DFT results

r2SCAN meta-GGA predicts that SrCaAu2Ge2 (P-3m1) has a Ge quadrupolar asymmetry parameter η_Q of 0.00. r2SCAN meta-GGA predicts that intermetallic Ca2LaMg2In2 (No. 166) has an In quadrupolar asymmetry parameter η_Q of 0.00, an abs(C_Q) for In of 51.2 MHz and a max. NQR freq. (In) of 8.53 MHz. r2SCAN meta-GGA gives the scandium nickel silicide Sc2Ni3Si (No. 194) a Si quadrupolar asymmetry parameter η_Q of 0.00. r2SCAN+rVV10 predicts that ordered Cs0.25Li0.75PbCl3 (No. 204) has a Pb quadrupolar asymmetry parameter η_Q of 0.00, a chlorine electric field gradient (V_zz) of 6.08 ×10²¹ V/m², a Cl quadrupolar asymmetry parameter η_Q of 0.98, an abs(C_Q) for Cl of 12.0 MHz and a max. NQR freq. (Cl) of 6.91 MHz. r2SCAN meta-GGA gives LaAu2Si2 (I4/mmm) a La quadrupolar asymmetry parameter η_Q of 0.00 and a Si quadrupolar asymmetry parameter η_Q of 0.00.